Simulation summary

[rVV10] ZrSc2N2 (space group #166): lowest zone-centre optic mode frequency (negative when imaginary) = 147.9 cm-1
[DFT (r2SCAN)] Cs5H3F2 (space group #12), -2.4% biaxial strain in the (001) plane: lowest zone-centre optic mode frequency (negative when imaginary) = 36.97 cm-1, orientationally averaged electronic relative permittivity ε_r,∞ = 2.687, n_avg (long-wavelength limit, mean over directions) = 1.639
[DFT (PBEsol)] SnGe4Se2Te3 (space group #8): lowest zone-centre optic mode frequency (negative when imaginary) = 45.06 cm-1
[DFT (r2SCAN)] CdAu2SiTe4 (space group #82): lowest zone-centre optic mode frequency (negative when imaginary) = 10.30 cm-1